- zirconium titanium carbide ZrTiC (R3m): DFT (PBE) unit cell volume (hexagonal axes) 137.7 Å³, number of formula units Z 3
- copper hafnium oxide Cu2HfO3 (P21/c): DFT (r2SCAN) cell volume V (72 atoms) 941.0 Å³
- barium copper oxide BaCuO2 (P4/mmm): MACE-MPA-0 (machine-learned potential) unit cell volume 62.54 Å³, number of atoms in the cell 4
- indium gallium phosphide In3Ga2P5 (Imm2): GFN1-xTB (tight binding) unit-cell volume 489.0 Å³, number of atoms in the cell 20
- ilmenite-type LiAsO3: PET-OMAD-S (machine-learned potential) conventional cell volume (hexagonal axes, Z = 6) 293.4 Å³
- Cu8S7Se (P3m1): DFT-LDA unit cell volume 267.5 Å³, number of formula units Z 1
- Cs2CoF6 (Fm-3m): CHGNet 0.3.0 (machine-learned potential) unit cell volume (36 atoms) 779.0 Å³, volume per atom 21.64 Å³
- KHgSbSe3 (P213): DFT (r2SCAN) cell volume 907.4 Å³, number of atoms in the cell 24
- Pt2GeSn (Pmma): DFT (PBEsol) unit-cell volume 149.0 Å³, number of formula units Z 2, volume per atom 18.63 Å³
- Cd3In2GeO8 (Cm): MACE-MPA-0 (machine-learned potential) volume of the conventional unit cell (28 atoms) 397.3 Å³
- VTaGeSi3 (P4mm): MACE-MPA-0 (machine-learned potential) cell volume 84.85 Å³, number of formula units Z 1
- lithium silver oxide LiAg3O2 (Amm2): DFT (PBEsol) unit cell volume (Z = 2) 162.2 Å³